Calculated properties

Compound  Space group  System  Theory  Remark  net spin moment [μ_B/atom]
trigonal Ga6S7  P3m1, no. 156  -  DFT (PBEsol)  -  0.00
tetragonal Rb2PtH4  I4/mmm, no. 139  -  DFT (r2SCAN)  -  0.00
ReGa3  P63/m  -  DFT (PBE)  -  0.00
orthorhombic La2Ni3  Cmce, no. 64  -  DFT (r2SCAN)  -  0.00
Ba3Co2FeO8  P3m1  -  r2SCAN+U  the magnetic order is undecided  0.14
LiUSiO5  P21/c  -  DFT (r2SCAN)  -  0.00
cubic Laves phase CaNi2  -  -  DFT (PBEsol)  -  0.00
orthorhombic TlAcSe2  Amm2, no. 38  -  HSEsol  -  0.00
hexagonal AuSiP  P6_3mc, no. 186  -  optB86b-vdW  -  0.00
monoclinic LiCo2F6  C2/c, no. 15  -  r2SCAN+U  -  0.11
LiGaSe2  R32  -  DFT (PBE)  -  0.00
hexagonal cobalt(II) telluride  P6_3/mmc, no. 194  on the lattice of RhTe  DFT (r2SCAN)  -  0.64
CsKAsP2  Fmmm  -  DFT (r2SCAN)  -  0.00
SiHTe  P64  -  DFT (r2SCAN)  -  0.00
Ca(OH)2  P-3m1  -  HSE06+D3  -  0.00
cubic MgCd3Se4  P-43m, no. 215  -  rev-vdW-DF2  -  0.00
orthorhombic Li3ClF6  Cmmm, no. 65  -  hybrid DFT (HSE06)  -  0.00
BaAuSb  P63/mmc  -  hybrid DFT (HSE06)  -  0.00
rhombohedral RbMg(O2)3  R-3, no. 148  -  DFT (r2SCAN)  -  0.38
monoclinic CsUO3Cl  P2_1/m, no. 11  -  DFT (PBE)  -  0.00
trigonal VAuBe4  P-3m1, no. 164  -  DFT (r2SCAN)  -  0.00
Li5Hg2Bi  P4/mmm  -  r2SCAN+rVV10  -  0.00
monoclinic NaMnF4  P2_1/c, no. 14  -  hybrid DFT (HSE06)  -  0.67
tetragonal Zr2VAs2  P4/nmm, no. 129  -  DFT (PBEsol)  -  0.00